[r²SCAN+rVV10] C7H6O4 (P-1, no. 2): ΔHf = -0.51 eV per atom
[r²SCAN] Cd5S3SeTe (R3m): ΔHf = -0.73 eV per atom
[r²SCAN] Ta5Ga2As (Fmmm): ΔHf = -0.39 eV per atom
[r²SCAN] Ca2SnSiTe6 (C2/m): ΔHf = -0.81 eV per atom
[SevenNet-l3i5 (machine-learned potential)] ScBa2O3F (P4/nmm, no. 129): ΔHf = -3.26 eV per atom
[r²SCAN] NaBa3Y3Si6O20 (Ama2): ΔHf = -3.34 eV per atom
[vdW-DF-cx] WMo3S4Se2Te2 (P3m1), P3m1 order with 4% unlike pairs (remark: doubtful: it includes the strain energy of another functional's geometry): ΔHf = -0.69 eV per atom
[r²SCAN+rVV10] Sn(BF4)F (Cc): ΔHf = -2.83 eV per atom
[BEEF-vdW] SnGe10C3 (Imm2, no. 44) (remark: doubtful: it includes the strain energy of another functional's geometry): ΔHf = 0.67 eV per atom
[GGA-PBEsol] ordered KCaP0.5As0.5 (P4mm, no. 99): ΔHf = -0.82 eV per atom
[r²SCAN+D3(BJ)] LaIn3As2 (P-3m1, no. 164): ΔHf = -0.44 eV per atom
[rVV10] InAlS3 (Cmc21): ΔHf = -0.95 eV per atom
[r²SCAN] RhHfP (Pnma, no. 62): ΔHf = -1.32 eV per atom
[r²SCAN+rVV10] C6H7BrO4 (P2_1, no. 4): ΔHf = -0.48 eV per atom
[r²SCAN] K2EuWO8P (Ibca, no. 73): ΔHf = -2.67 eV per atom
[r²SCAN] Rh5Nb4Mg (P4/mmm, no. 123): ΔHf = -0.46 eV per atom